DFT results

CsLuMo2O8 (space group P-3m1) was studied in r2SCAN (remark: without LO-TO splitting), where its highest zone-center phonon equals 975 cm⁻¹.

Within RPBE, tetragonal CoRuSn₄ (space group P4/mmm, tetragonal) (remark: without LO-TO splitting) is found to have a highest zone-center phonon of 179 cm⁻¹.